Computed values

At the HSE level, a vanadium dopant on a lanthanum site in melt-quenched amorphous La18.18Si18.18O63.64 (mean of the individual site values) (remark: this method missed its lab check; a learned potential made the glass) shows a vertical CTL (+2 → +1) vs. VBM of 2.97 eV, an E_CBM − ε_vert(+2→+1) of 2.86 eV, a vertical CTL (+1 → +2) vs. VBM of 0.15 eV, an E_CBM − ε_vert(+1→+2) of 5.75 eV, a vertical CTL (+1 → 0) vs. VBM of 4.27 eV and an E_CBM − ε_vert(+1→0) of 1.56 eV.